| compound | symmetry | functional | result |
|---|---|---|---|
| Ce3Si2S8Cl | C2/c | DFT (r2SCAN) | Ce 5d orbital occupancy per atom 1.6; Ce 4f orbital occupancy per atom 1.2; band center ε_4f − E_VBM of occupied Ce states -0.22 eV; Si 3p orbital occupancy per atom 2.1; S 3p orbital occupancy per atom 4.6; band center ε_3p − E_VBM of occupied S states -3.14 eV |
| Ag5(AsO4)F2 | Amm2 | DFT (r2SCAN) | Ag 4d orbital occupancy per atom 9.9; band center ε_4d − E_VBM of occupied Ag states -1.97 eV; As 4s orbital occupancy per atom 0.5; band center ε_4s − E_VBM of occupied As states -9.71 eV; As 4p orbital occupancy per atom 1.2; band center ε_4p − E_VBM of occupied As states -6.02 eV |
| Ca4BiSbI2 | P2/m | r2SCAN+rVV10 | Sb 5p orbital occupancy per atom 5.0; band center ε_5p − E_VBM of occupied Sb states -1.16 eV; I 5p orbital occupancy per atom 5.7; band center ε_5p − E_VBM of occupied I states -4.22 eV |
| CuAl2Se4 | P-42m | DFT (r2SCAN) | Cu 3d orbital occupancy per atom 9.6; centroid of the occupied Cu 3d PDOS (E_F = 0) -1.91 eV; Al 3p orbital occupancy per atom 1.7; Se 4p orbital occupancy per atom 4.6; centroid of the occupied Se 4p PDOS (E_F = 0) -2.74 eV |
| Rb7Fe2O8 | P21/c | r2SCAN+U | Rb 4p orbital occupancy per atom 5.9; band center ε_4p − E_VBM of occupied Rb states -10.92 eV; Fe 3d orbital occupancy per atom 5.8; band center ε_3d − E_VBM of occupied Fe states -5.20 eV; O 2p orbital occupancy per atom 5.1; band center ε_2p − E_VBM of occupied O states -2.55 eV |
| Pt2IrTe6 | C2/m | r2SCAN+rVV10 | Te 5p orbital occupancy per atom 4.1; centroid of the occupied Te 5p PDOS (E_F = 0) -3.31 eV |
| YBi2Cu2O4Se2 | I4/mmm | DFT (r2SCAN) | Y 4d orbital occupancy per atom 1.1; centroid of the occupied Y 4d PDOS (E_F = 0) -4.26 eV; Bi 6s orbital occupancy per atom 1.7; centroid of the occupied Bi 6s PDOS (E_F = 0) -9.58 eV; Bi 6p orbital occupancy per atom 1.5; centroid of the occupied Bi 6p PDOS (E_F = 0) -4.67 eV |
| Ca3CuAl3Ge2 | P-62m | DFT (r2SCAN) | Cu 3d orbital occupancy per atom 9.7; centroid of the occupied Cu 3d PDOS (E_F = 0) -3.47 eV; Al 3p orbital occupancy per atom 2.5; centroid of the occupied Al 3p PDOS (E_F = 0) -3.07 eV; Ge 4s orbital occupancy per atom 1.5; centroid of the occupied Ge 4s PDOS (E_F = 0) -8.49 eV |
| Sc2FeSnSi | C2/m | DFT (r2SCAN) | Sc 3d orbital occupancy per atom 1.9; centroid of the occupied Sc 3d PDOS (E_F = 0) -1.87 eV; Fe 3d orbital occupancy per atom 6.9; centroid of the occupied Fe 3d PDOS (E_F = 0) -2.29 eV; Sn 5s orbital occupancy per atom 1.4; centroid of the occupied Sn 5s PDOS (E_F = 0) -7.92 eV |
| C2H12Br4HgN2O | P21/m | r2SCAN+rVV10 | C 2p orbital occupancy per atom 2.9; band center ε_2p − E_VBM of occupied C states -5.58 eV; O 2p orbital occupancy per atom 5.0; band center ε_2p − E_VBM of occupied O states -4.37 eV; Br 4p orbital occupancy per atom 5.6; band center ε_4p − E_VBM of occupied Br states -0.91 eV |
| LaRh6SiAs3 | P-6m2 | DFT (r2SCAN) | La 5d orbital occupancy per atom 2.2; centroid of the occupied La 5d PDOS (E_F = 0) -3.56 eV; La 4f orbital occupancy per atom 0.2; centroid of the occupied La 4f PDOS (E_F = 0) -2.26 eV; Rh 4d orbital occupancy per atom 8.3; centroid of the occupied Rh 4d PDOS (E_F = 0) -3.01 eV |
| MnPt5Zn2 | I4/mmm | DFT (r2SCAN) | Mn 3d orbital occupancy per atom 5.4; centroid of the occupied Mn 3d PDOS (E_F = 0) -3.02 eV; Pt 5d orbital occupancy per atom 9.2; centroid of the occupied Pt 5d PDOS (E_F = 0) -3.29 eV; Zn 3d orbital occupancy per atom 10; centroid of the occupied Zn 3d PDOS (E_F = 0) -7.38 eV |